{"formula": "monoclinic HgFeCl2", "sg": "C2/m, #12", "xc": "r2SCAN+U+rVV10", "V/N [Å^3/atom]": 25}
{"formula": "monoclinic C7H6BNO3", "sg": "P21/c, #14", "xc": "HSE06", "theoretical energy band gap [eV]": 4.5}
{"formula": "monoclinic LaAl4Am3O12", "sg": "C2, #5", "xc": "r2SCAN", "minimum aluminum–oxygen bond distance d_min [Å]": 1.88, "minimum americium–oxygen bond distance d_min [Å]": 2.39, "minimum lanthanum–oxygen bond distance d_min [Å]": 2.42}
{"formula": "orthorhombic CsGaP", "sg": "Immm, #71", "xc": "r2SCAN", "cell length a [Å]": 3.846, "b lattice parameter [Å]": 9.637, "lattice parameter c [Å]": 10.71}